DFT results

Ac2ZnO4 (I4/mmm), (001) in-plane biaxial strain of -1% | hybrid DFT (HSE06) | relative change in the (001) interplanar spacing: 0.838 %